## KHgInO3 (P-1, No. 2)
DFT-r2SCAN results
cell volume: 195.1 Å³
number of atoms in the cell: 12

## MoSnS4 (Cmmm, No. 65)
SevenNet-0 (machine-learned potential) results
remark: doubtful: it relaxed to a cell whose proportions differ from the given one's by over 8%
unit cell volume (12 atoms): 267.2 Å³

## UB2O6 (C2/c)
DFT-r2SCAN results
conventional cell volume: 469.1 Å³
number of atoms in the cell: 36

## Hf3Ti3CoAs2 (P-62m, No. 189)
DFT-r2SCAN results
cell volume: 152.5 Å³
number of formula units Z: 1

## MgRhBi (F-43m, No. 216)
r²SCAN+rVV10 results
cell volume V (12 atoms): 253.8 Å³

## Sc3InS6 (R3)
DFT-r2SCAN results
cell volume (hexagonal axes): 645.7 Å³
number of atoms in the cell: 30

## GeSiO4 (Cmmm, No. 65)
PET-MAD-S 1.6 (machine-learned potential) results
conventional cell volume: 102.4 Å³
number of formula units Z: 2

## TbNiPdP2 (I-4m2, No. 119)
DFT-r2SCAN results
cell volume V (10 atoms): 152.6 Å³
volume per atom: 15.26 Å³

## SnTe2 (tin ditelluride) (P63mc, No. 186)
r²SCAN+rVV10 results
unit-cell volume (Z = 2): 191.4 Å³
volume per atom: 31.90 Å³

## hexagonal yttria (P-3m1, No. 164)
DFT-HSE06 results
volume of the conventional unit cell: 67.25 Å³
number of atoms in the cell: 5

## Au2NiSn (P4/mmm, No. 123)
MACE-MPA-0 (machine-learned potential) results
unit cell volume: 69.47 Å³
number of formula units Z: 1
volume per atom: 17.37 Å³

## Ir2PtNiAl4 (Pm, No. 6)
DFT-PBE results
unit cell volume: 111.9 Å³
number of formula units Z: 1

## Ga4PN2As (Pmm2, No. 25)
MACE-MPA-0 (machine-learned potential) results
volume of the unit cell: 132.6 Å³
number of atoms in the cell: 8

## B2 cobalt aluminide
DFT-PBE results
cell volume V (Z = 1): 23.32 Å³

## ZrNbFe2Ir2Ga2 (P-4m2, No. 115)
DFT-PBEsol results
volume of the unit cell: 114.3 Å³
number of atoms in the cell: 8

## Tl2SrSe2 (R-3m, No. 166)
r²SCAN+rVV10 results
conventional cell volume (hexagonal axes, Z = 3): 470.2 Å³

## Hf4BN3 (Pm-3m, No. 221)
OFR2 results
volume of the unit cell: 95.24 Å³
number of formula units Z: 1

## CdAl2Se4 (I-42m)
AM05 results
unit cell volume: 358.4 Å³
number of atoms in the cell: 14
volume per atom: 25.60 Å³

## MnZnF4 (P21/c, No. 14)
DFT-PBEsol results
remark: not the ground state
cell volume V (12 atoms): 147.1 Å³
volume per atom: 12.26 Å³

## EuTa4C3N2 (R-3m, No. 166)
DFT-r2SCAN results
unit-cell volume (hexagonal axes, 30 atoms): 352.5 Å³

## W2Zr2Se3Te5 (P3m1)
rev-vdW-DF2 results
unit cell volume (12 atoms): 309.9 Å³

## AuGeNbO5 (Cm, No. 8)
DFT-r2SCAN results
unit cell volume: 437.4 Å³
number of formula units Z: 4

## Na3WO3F3 (R3, No. 146)
r²SCAN+rVV10 results
volume of the unit cell (hexagonal axes): 387.9 Å³
number of atoms in the cell: 30
volume per atom: 12.93 Å³

## LiTaO3 (Pnma)
r²SCANh results
conventional cell volume (Z = 4): 201.2 Å³
volume per atom: 10.06 Å³

## Si2CGe (Pmn21)
DFT (LDA) results
unit cell volume: 116.0 Å³
number of formula units Z: 2
volume per atom: 14.49 Å³

## Nb6NiCu (Pm-3)
DFT-r2SCAN results
unit cell volume (8 atoms): 131.5 Å³

## Ni3C (R-3c)
PET-OMat-S (machine-learned potential) results
unit-cell volume (hexagonal axes): 235.2 Å³
number of atoms in the cell: 24

## PtPdAg4 (Pmmm)
DFT-r2SCAN results
conventional cell volume: 98.49 Å³
number of atoms in the cell: 6

## TaNbSe6 (P21/m)
DFT-PBE results
cell volume: 379.4 Å³
number of formula units Z: 2

## Ni4P2SbAsS4 (P1)
DFT-PBE results
volume of the conventional unit cell: 186.0 Å³
number of atoms in the cell: 12

## ordered Mg0.5Hg0.5S (I-42d, No. 122)
GAM results
cell volume: 404.8 Å³
number of atoms in the cell: 16

## In3PAsSb (P3m1, No. 156)
DFT-PBEsol results
volume of the conventional unit cell (Z = 1): 175.9 Å³
volume per atom: 29.31 Å³